First-principles data

- Sr₃SeO₆ (space group P2₁/c), holes: r2SCAN + SOC (remark: The holes are so heavy that they may hop rather than move in bands, which the calculation assumes) (PF/τ)_max (900 K) 13 ×10¹⁰ W/(m K² s)
- AcPtAl₃ (space group I4mm): r2SCAN calculated density 7.81 g/cc, decomposition energy (negative if stable) -7 meV/atom, energy of cohesion 4.86 eV/atom, DOS at the Fermi level 0.48 per eV per atom
- Zr₅PtZn₄ (space group P4/mmm): r2SCAN avg. Bader charge (Zr) 1.23 e, avg. Bader charge (Pt) -1.86 e, avg. Bader charge (Zn) -1.07 e
- Ru₂Al₃ (space group I4/mmm), +2.25% shear strain between [100] and [001]: HSE06 lowest ω_opt(Γ) (< 0 if imaginary) 148.2 cm^-1
- Cr2GaC (space group P63/mmc): r2SCAN r.m.s. amplitude of thermal vibration of Cr along the c-axis at T = 298 K 0.061 angstrom, √⟨u_⊥c²⟩ of Cr at 298 K 0.060 angstrom, r.m.s. amplitude of thermal vibration of Ga along the c-axis at T = 298 K 0.063 angstrom, √⟨u_⊥c²⟩ of Ga at 298 K 0.093 angstrom, r.m.s. amplitude of thermal vibration of C along the c-axis at T = 298 K 0.072 angstrom, √⟨u_⊥c²⟩ of C at 298 K 0.062 angstrom
- Hf3Ni3Sb4 (space group I-43d): r2SCAN+rVV10 bulk elastic modulus 139 GPa
- Hg5ZnS2Te4 (space group P3m1): Stillinger-Weber (force field) lowest ω_opt(Γ) (< 0 if imaginary) 21.00 cm^-1
- RbCdAs (space group P4/nmm): r2SCAN+rVV10 calculated density 5.24 g/cc, decomposition energy (negative if stable) -96 meV/atom, energy of cohesion 2.28 eV/atom
- Gd₅Y₁₁O₂₄ (space group P1): r2SCAN and HSE06 band center of the strongest IR absorption 353 cm^-1, absolute infrared intensity of the most intense band 3887 km/mol, ΣI_IR 33506 km/mol, maximum polar LO phonon wavenumber 619 cm^-1
- In4B2As5Sb (space group P3m1): SevenNet-0 (machine-learned potential) (remark: without LO-TO splitting) highest phonon wavenumber at q = 0 (without LO–TO splitting) 567 cm^-1
- In2AsP (space group P-4m2): r2SCAN+rVV10 average second-order on-site IFC of In atoms 137 N/m, average second-order on-site IFC of As atoms 161 N/m, average second-order on-site IFC of P atoms 159 N/m
- Ag3SbSe2S2 (space group C2), N on Se's site: r2SCAN+rVV10 with HSE06 band edges number of unpaired electrons in the 0 charge state 1, number of unpaired electrons in the -1 charge state 0.00
- Sr2PdGa5 (space group Cmcm): r2SCAN L* (CIELAB colour) 81, CIE a* -2, b* 2, C* (CIELAB color) 3
- HoCu₄Cd (space group F-43m): r2SCAN E_f -0.27 eV/atom
- InSb (110)/RbLaO₂ (0001) interface, coincidence cell 2: r2SCAN+rVV10 work of separation (WoS) 0.288 J/m², smallest cross-interface atomic separation 3.60 angstrom, interface dipole potential 2.25 eV
- PmYNb2O8 (space group I-4): r2SCAN shifted to the HSE06 gap (remark: 4f levels left out) absorption threshold for vertical transitions at α = 1 μm⁻¹ 5.68 eV, calculated energy difference ΔE (absorption onset minus band gap) 0.15 eV, absorption threshold for vertical transitions at α = 10 μm⁻¹ 5.84 eV, direct absorption coefficient at 589 nm 0.00 per μm, ideal solar conversion efficiency of a 0.5 micron thick PV cell without phonon-assisted absorption 0.0 %
- Lu2Mo3O12 (space group Pbcn), Ce on Lu's site: r2SCAN with HSE06 band edges number of unpaired electrons in the +1 charge state 0.00, number of unpaired electrons in the 0 charge state 1
- CaBi₂B₄O₁₀ (space group P-1), holes: r2SCAN + SOC thermopower S with 1e+18 carriers/cm³ at 900 K 754 μV/K, thermopower S with 1e+19 carriers/cm³ at 900 K 556 μV/K, thermopower S with 1e+20 carriers/cm³ at 900 K 356 μV/K, thermopower S with 1e+21 carriers/cm³ at 900 K 151 μV/K
- PtTeS on WSi2N4: r2SCAN+rVV10 (remark: unreliable, as it has next to no gap) binding energy per unit area 17.70 meV/Å², interfacial distance 3.278 angstrom, interface dipole energy 0.30 eV
- AuHg2AlS4 (space group I-42m): HSE06 average volume per atom 23.3 Å³/atom
- (111) V₆MnGa surface (space group Pm-3), outermost layer a half layer of Ga, subsurface 3 V: r2SCAN work function 3.76 eV
- Y2Zn16Ga (space group R3m): r2SCAN V_zz at the Ga nucleus -7.23 ×10²¹ V/m², η of the EFG at Ga 0.00, magnitude of C_Q(Ga) 29.9 MHz, highest-frequency Ga NQR line 14.9 MHz
- HfZrNiS₄ (space group Cm), +1% biaxial strain in the (001) plane: LAK calculated bandgap 0.38 eV
- Ca4ZnO5 (space group I4/m): r2SCAN bulk elastic modulus 125 GPa
- Al₂NP (space group R3m), +1.6% biaxial strain in the (10-10) plane, other dimensions held: r2SCAN+D3(BJ) R at 589 nm 22.54 %, index of refraction at 589 nm 2.806, extinction coefficient at 589 nm 0.070, index of refraction at 193 nm 2.342, extinction coefficient at 193 nm 2.550
- Sr₂Np₂O₇ (space group P2₁/m): r2SCAN vibrational Helmholtz energy A_vib at 50 K 53 meV/atom, vibrational Helmholtz energy A_vib at 100 K 51 meV/atom, vibrational Helmholtz energy A_vib at 200 K 38 meV/atom, vibrational Helmholtz energy A_vib at 298 K 17 meV/atom, vibrational Helmholtz energy A_vib at 600 K -87 meV/atom, vibrational Helmholtz energy A_vib at 1000 K -281 meV/atom
- VSb₂O₅ (space group Pnma), neutral vacancy on the O sublattice, site 4c at 0.16 0.25 0.79, O-rich: r2SCAN+U change in total magnetic moment 2 Bohr magnetons
- Li₈NpTe₆ (space group R-3): r2SCAN+rVV10 calculated bandgap 1.09 eV
- NaLi₃Th₂Se₆ (space group C2/m): r2SCAN shifted to the HSE06 gap refractive index n for 589 nm light polarised at 4° to the c axis 2.53, refractive index n_b at 589 nm 2.67, refractive index at 589 nm nearly parallel to a* 2.67
- Mg₂CdSe₃ (space group Cc): r2SCAN+rVV10 average volume per atom 26.7 Å³/atom
- CuZnV₂O₇ (space group C2), at 300 K: r2SCAN lattice thermal conductivity κ_L in the a direction 1.5 W m-1 K-1, κ_ph ∥ b 1.8 W m-1 K-1, phonon thermal conductivity parallel to c 2.0 W m-1 K-1
- La₂Hg₆SiGe (space group Amm2): HISS average DOS within approximately ±0.2 eV of the Fermi level 0.212 states/eV per atom